[r2SCAN+U] VO (P4_2/mmc, #131): unit cell volume = 48.44 Å³, number of atoms in the cell = 4
[HSE06] Sc2O3 (R-3c, #167): unit cell volume (hexagonal axes, 30 atoms) = 348.9 Å³